Computed values

Calculations on p-type carriers in trigonal CsK₂Sc(PO₄)₂ (P3̄m1, no. 164) with r²SCAN+SOC yield a maximum power factor divided by relaxation time at 300 K of 24 ×10¹⁰ W/(m K² s), a maximum power factor divided by relaxation time at 600 K of 29 ×10¹⁰ W/(m K² s) and a maximum power factor divided by relaxation time at 900 K of 28 ×10¹⁰ W/(m K² s). With HSE06+SOC, we obtain for p-type carriers in orthorhombic zinc chromate (Cmcm, no. 63) a maximum power factor divided by relaxation time at 300 K of 5.9 ×10¹⁰ W/(m K² s), a maximum power factor divided by relaxation time at 600 K of 22 ×10¹⁰ W/(m K² s) and a maximum power factor divided by relaxation time at 900 K of 37 ×10¹⁰ W/(m K² s). Calculations on electrons in the conduction band of orthorhombic SrYO(BO₃) (Pnma, no. 62) with r²SCAN+SOC yield a maximum power factor divided by relaxation time at 300 K of 3.2 ×10¹⁰ W/(m K² s) and a maximum power factor divided by relaxation time at 900 K of 19 ×10¹⁰ W/(m K² s). Calculations on holes in MgC2 (P42/mnm) with r²SCAN+SOC yield a maximum power factor divided by relaxation time at 300 K of 35 ×10¹⁰ W/(m K² s), a maximum power factor divided by relaxation time at 600 K of 77 ×10¹⁰ W/(m K² s) and a maximum power factor divided by relaxation time at 900 K of 96 ×10¹⁰ W/(m K² s). With r²SCAN+SOC, we obtain for electrons in RbSH (P21/m) a maximum power factor divided by relaxation time at 300 K of 5.5 ×10¹⁰ W/(m K² s), a maximum power factor divided by relaxation time at 600 K of 21 ×10¹⁰ W/(m K² s) and a maximum power factor divided by relaxation time at 900 K of 42 ×10¹⁰ W/(m K² s). With r²SCAN+SOC, we obtain for p-type carriers in monoclinic ZnSnO₂ (C2/m, no. 12) a maximum power factor divided by relaxation time at 300 K of 14 ×10¹⁰ W/(m K² s), a maximum power factor divided by relaxation time at 600 K of 22 ×10¹⁰ W/(m K² s) and a maximum power factor divided by relaxation time at 900 K of 32 ×10¹⁰ W/(m K² s). With HSE06+SOC, we obtain for electrons in CaB5O7F3 (Cmc21) a maximum power factor divided by relaxation time at 300 K of 3.4 ×10¹⁰ W/(m K² s), a maximum power factor divided by relaxation time at 600 K of 8.9 ×10¹⁰ W/(m K² s) and a maximum power factor divided by relaxation time at 900 K of 17 ×10¹⁰ W/(m K² s). Calculations on p-type carriers in chalcopyrite silver aluminum telluride with HSE06+SOC yield a maximum power factor divided by relaxation time at 300 K of 6.3 ×10¹⁰ W/(m K² s), a maximum power factor divided by relaxation time at 600 K of 21 ×10¹⁰ W/(m K² s) and a maximum power factor divided by relaxation time at 900 K of 35 ×10¹⁰ W/(m K² s). Calculations on p-type carriers in monoclinic rubidium germanium chloride (P2₁/m, no. 11) with r²SCAN+SOC yield a maximum power factor divided by relaxation time at 300 K of 14 ×10¹⁰ W/(m K² s), a maximum power factor divided by relaxation time at 600 K of 22 ×10¹⁰ W/(m K² s) and a maximum power factor divided by relaxation time at 900 K of 24 ×10¹⁰ W/(m K² s). Calculations on electrons in the conduction band of stannite copper cadmium germanium sulfide with r²SCAN+SOC (remark: The undoped crystal's own electrons and holes change the coefficient by 10 μV/K or more up to 10¹⁸ per cm³ at 900 K, and the second set's often at heavier doping and lower temperature too. Those values hang on the gap, and on giving electrons and holes the same relaxation time. r2SCAN usually makes a gap too narrow. HSE06 gives these bands a gap of 1.60 eV) yield a maximum power factor divided by relaxation time at 300 K of 2.0 ×10¹⁰ W/(m K² s), a maximum power factor divided by relaxation time at 600 K of 7.9 ×10¹⁰ W/(m K² s) and a maximum power factor divided by relaxation time at 900 K of 17 ×10¹⁰ W/(m K² s). Calculations on p-type carriers in monoclinic Au₂B₂SeS₃ (C2, no. 5) with HSE06+SOC yield a largest ratio of power factor to scattering time at 300 K with a thermopower of at least 100 μV/K in magnitude of 3.6 ×10¹⁰ W/(m K² s). With r²SCAN+SOC, we obtain for holes in Ag3SbSe2S2 (C2) (remark: The undoped crystal's own electrons and holes change the coefficient by 10 μV/K or more up to 10¹⁸ per cm³ at 600 K and up to 10¹⁹ at 900 K, and the second set's often at heavier doping and lower temperature too. Those values, of which some even have their sign reversed, hang on the gap, and on giving electrons and holes the same relaxation time. r2SCAN usually makes a gap too narrow. HSE06 gives these bands a gap of 1.07 eV) a maximum power factor divided by relaxation time at 300 K of 14 ×10¹⁰ W/(m K² s), a maximum power factor divided by relaxation time at 600 K of 32 ×10¹⁰ W/(m K² s) and a maximum power factor divided by relaxation time at 900 K of 44 ×10¹⁰ W/(m K² s). With r²SCAN+SOC, we obtain for electrons in BaYAgSe2S (Cmcm) a maximum power factor divided by relaxation time at 300 K of 3.7 ×10¹⁰ W/(m K² s), a maximum power factor divided by relaxation time at 600 K of 11 ×10¹⁰ W/(m K² s) and a maximum power factor divided by relaxation time at 900 K of 20 ×10¹⁰ W/(m K² s). Calculations on holes in ErPtSb (F-43m) with HSE06 yield a maximum power factor divided by relaxation time at 300 K of 9.9 ×10¹⁰ W/(m K² s), a maximum power factor divided by relaxation time at 600 K of 26 ×10¹⁰ W/(m K² s) and a maximum power factor divided by relaxation time at 900 K of 46 ×10¹⁰ W/(m K² s). With r²SCAN+SOC, we obtain for p-type carriers in monoclinic MgH₄C₄O₆ (C2/c, no. 15) (remark: The holes are so heavy that they may hop rather than move in bands, which the calculation assumes) a maximum power factor divided by relaxation time at 300 K of 8.0 ×10¹⁰ W/(m K² s). Calculations on electrons in BaAu2GeTe4 (I222) with HSE06+SOC yield a largest ratio of power factor to scattering time at 900 K with a thermopower of at least 100 μV/K in magnitude of 9.9 ×10¹⁰ W/(m K² s).